Formula; Space group; Theory; Result
YAu3Ga2; #2; HISS; density of electronic states g(E) within roughly 0.4 eV on either side of the Fermi level 0.270 states/eV per atom
IrRh2NiAl4; #166; DFT-PBEsol; density of electronic states g(E) within roughly 0.2 eV on either side of the Fermi level 0.646 states/eV per atom
LaCuGa5; #123; DFT-r2SCAN; "absolute value of the nuclear quadrupole coupling constant of copper 4.35 MHz; highest nuclear quadrupole resonance frequency of copper 2.18 MHz"
HfTi3N2; #38; DFT-r2SCAN; average imaginary part of the interband relative permittivity (800–2500 nm) 24
EuH2; P63/mmc; DFT-r2SCAN; ΔHf -0.65 eV/atom
Y2MgNi; #123; DFT-r2SCAN; "interband ε2 at 0.5 eV 60; interband ε2 at 0.75 eV 45; interband ε2 at 1 eV 27; interband ε2 at 1.25 eV 18; interband ε2 at 1.5 eV 14; interband ε2 at 2 eV 15"
La2Pt3Ge; #25; DFT-r2SCAN; bulk modulus 108 GPa
Sr2LaWN4; #31; DFT-r2SCAN; "⟨V_Bader⟩(Sr) 19.6 Å³; ⟨V_Bader⟩(La) 28.9 Å³; ⟨V_Bader⟩(W) 13.1 Å³; ⟨V_Bader⟩(N) 18.8 Å³"